With r²SCAN, we obtain for HfTiAg (space group I4mm) an elastic stiffness coefficient c13 of 103.7 GPa, an elastic stiffness coefficient c33 of 155.7 GPa, an elastic stiffness coefficient c44 of 78.76 GPa, a Poisson's ratio (Voigt–Reuss–Hill average) of 0.305, an isotropic aggregate V_P of 4.439 km/s and a polycrystalline transverse sound velocity of 2.353 km/s. With GGA-PBEsol, we obtain for WTi2Pt (space group P4/mmm) an elastic stiffness coefficient c13 of 171.3 GPa, an elastic stiffness coefficient c33 of 313.1 GPa, an elastic stiffness coefficient c44 of 84.60 GPa, a Poisson's ratio (Voigt–Reuss–Hill average) of 0.323, an isotropic aggregate V_P of 5.072 km/s and a polycrystalline transverse sound velocity of 2.596 km/s.